Calculated properties

PET-OMat-S (machine-learned potential) predicts that ScLi3 (space group Pm-3m) has a unit cell volume (Z = 1) of 85.09 Å³.
BLYP gives auricupride (AuCu3) a unit cell volume of 57.68 Å³ and a number of atoms in the cell of 4.
r²SCAN+D4 gives Zr2N3H2 (space group R-3m) a volume of the conventional unit cell (hexagonal axes, 21 atoms) of 219.2 Å³.
DFT (PBEsol) predicts that Al2RuTi2 (space group R3m) has a unit cell volume (hexagonal axes) of 233.6 Å³ and a number of formula units Z of 3.
optB88-vdW gives ZnZr (space group Pm-3m) a conventional cell volume of 36.62 Å³ and a number of formula units Z of 1.
DFT (PBE) predicts that Na3ICl2 (space group Cmcm) has a volume of the unit cell of 783.4 Å³ and a number of atoms in the cell of 24.
DFT-LDA gives spinel Sc2MgSe4 (space group Fd-3m) a conventional cell volume (56 atoms) of 1328 Å³.
DFT (PBEsol) predicts that Ni5Co (space group Amm2) has a volume of the conventional unit cell of 124.9 Å³ and a number of formula units Z of 2.
DFT (r2SCAN) predicts that ScYO3 (space group R3c) has a volume of the conventional unit cell (hexagonal axes) of 385.2 Å³ and a number of formula units Z of 6.
DFT (r2SCAN) gives ZrTi2Ge (space group I-4) a unit cell volume (Z = 8) of 588.5 Å³.
TM predicts that AuRb2Cl (space group Cmcm) has a unit cell volume of 567.6 Å³ and a number of formula units Z of 4.
DFT-LDA gives Hf2C (space group P-3m1) a volume of the conventional unit cell (3 atoms) of 46.92 Å³.
PBE+D3(BJ) gives ZrHf2Se3Te3 (space group Cm) a conventional cell volume of 481.1 Å³ and a number of formula units Z of 2.
DFT (PBEsol) gives Ti2Si3C5 (space group Imm2) a cell volume V (20 atoms) of 226.2 Å³ and a volume per atom of 11.31 Å³.
DFT (PBE) gives NbRbTe2 (space group P6_3/mmc) a unit cell volume of 239.6 Å³, a number of atoms in the cell of 8 and a volume per atom of 29.95 Å³.
r²SCAN+D3(BJ) predicts that C4N5S3 (space group P-1) has a unit-cell volume (24 atoms) of 324.4 Å³.
PBE+D3(BJ) predicts that Sn3SSe5 (space group R3) has a unit cell volume (hexagonal axes, 27 atoms) of 674.1 Å³.
r²SCAN+rVV10 gives PdAs2S4 (space group P3) a unit cell volume of 528.4 Å³ and a number of formula units Z of 3.
DFT (r2SCAN) predicts that AlGa3PtNi3 (space group R3) has a unit cell volume (hexagonal axes, Z = 3) of 310.1 Å³ and a volume per atom of 12.92 Å³.
PBE+D3(BJ) predicts that alpha-SnO (space group P4/nmm) has a unit cell volume of 69.90 Å³ and a number of atoms in the cell of 4.
DFT (r2SCAN) gives Ni2PdCo (space group R3m) a unit cell volume (hexagonal axes, Z = 3) of 142.3 Å³.
r²SCAN+rVV10 gives C12H13N3O6 (space group P21) a cell volume V (68 atoms) of 597.0 Å³ and a volume per atom of 8.780 Å³.
DFT (r2SCAN) predicts that TiSi2 (space group Fm-3m) has a unit cell volume (12 atoms) of 208.1 Å³.
r²SCAN+rVV10 predicts that SnHg2Se4 (space group Pmn2_1) has a unit cell volume of 400.1 Å³ and a number of formula units Z of 2.
RPBE predicts that bcc Fe has a conventional cell volume (2 atoms) of 23.61 Å³.
WC predicts that Mg3Se2Te (space group P3m1) has a unit cell volume of 345.2 Å³, a number of atoms in the cell of 12 and a volume per atom of 28.77 Å³.
DFT (r2SCAN) gives MoRhF6 (space group Fm-3m) a cell volume (Z = 4) of 572.5 Å³.
DFT (r2SCAN) predicts that AlCuNa2As2 (space group Ibam) has a volume of the conventional unit cell (24 atoms) of 466.8 Å³.
DFT (r2SCAN) predicts that Fe3MnSi8 (space group P4/mmm) has a unit-cell volume (12 atoms) of 148.7 Å³.
DFT (r2SCAN) predicts that GaNi4Ge3 (space group R3) has a unit cell volume (hexagonal axes) of 300.7 Å³ and a number of atoms in the cell of 24.
DFT (r2SCAN) gives TaCsB2O6 (space group Pmn2_1) a cell volume V (Z = 2) of 292.4 Å³.
DFT (PBEsol) predicts that AlPd2Fe2 (space group R-3m) has a conventional cell volume (hexagonal axes, Z = 3) of 197.4 Å³.